DFT results

compound  space group  functional  bulk modulus under hydrostatic loading [GPa]
Ag2HgSiSe2S2  C2  DFT (r2SCAN)  48.2